Simulation summary

* SiGe3 (#156): PBE conventional cell volume 91.86 Å³, number of formula units Z 1
* NiRhAl2 (#119): rVV10 conventional cell volume (8 atoms) 106.9 Å³
* SrNi2As2 (#139): r²SCAN conventional cell volume 182.6 Å³, number of atoms in the cell 10
* Ga3Al2AsN2P2 (Cm): r²SCAN conventional cell volume (Z = 2) 328.7 Å³, volume per atom 16.43 Å³
* Ba2Mg(BO3)2 (R-3m): r²SCAN conventional cell volume (hexagonal axes, Z = 3) 410.5 Å³, volume per atom 12.44 Å³
* SiF4 (silicon tetrafluoride) (#137): r2SCAN+rVV10 conventional cell volume (Z = 2) 131.3 Å³
* TiRh2Ga (#225): r2SCAN-L conventional cell volume 228.0 Å³, number of formula units Z 4, volume per atom 14.25 Å³
* Sn3SiO8 (Cmmm): PBEsol conventional cell volume 264.4 Å³, number of formula units Z 2, volume per atom 11.02 Å³
* MgGeO2 (#166): PBEsol conventional cell volume (hexagonal axes) 135.2 Å³, number of formula units Z 3, volume per atom 11.27 Å³
* RbPbH2 (#5): MACE-MPA-0 (machine-learned potential) conventional cell volume 474.0 Å³, number of atoms in the cell 16
* SrBi2SnO6 (#146): PET-OMAD-S (machine-learned potential) conventional cell volume (hexagonal axes, 30 atoms) 464.0 Å³
* CsAgO (#139): r2SCAN+D4 conventional cell volume 642.0 Å³, number of formula units Z 8
* ordered Zn0.5Hg0.5Se0.25Te0.75 (#8): MACE-MPA-0 (machine-learned potential) conventional cell volume 509.1 Å³, number of atoms in the cell 16, volume per atom 31.82 Å³
* In2GaSeS3 (#156): PBE+D3 conventional cell volume (7 atoms) 175.9 Å³
* Li2UO4 (lithium uranate) (#139): HISS+SOC conventional cell volume (Z = 2) 190.0 Å³
* CdMnSn (P4/nmm): HSEsol (remark: not the ground state) conventional cell volume 128.7 Å³, number of atoms in the cell 6
* Ca2LuS3 (#164): HSE06 conventional cell volume (Z = 1) 129.5 Å³
* Mg2Hg3Te5 (#119): PET-MAD-S 1.6 (machine-learned potential) conventional cell volume 695.3 Å³, number of formula units Z 2
* SiPo2 (P21/c): r²SCAN conventional cell volume 1319 Å³, number of formula units Z 12
* LiZr2GaAl4 (#123): r²SCAN conventional cell volume (8 atoms) 136.0 Å³
* CeCu3Cr4O12 (#204): r2SCAN+U conventional cell volume (40 atoms) 389.6 Å³
* Cs2K2ZnBiP (R3m): HSE06 conventional cell volume (hexagonal axes) 940.8 Å³, number of formula units Z 3
* BaMgGe (#129): PBE conventional cell volume 174.5 Å³, number of formula units Z 2
* Pt4Mg3In5 (#215): LDA conventional cell volume 246.0 Å³, number of atoms in the cell 12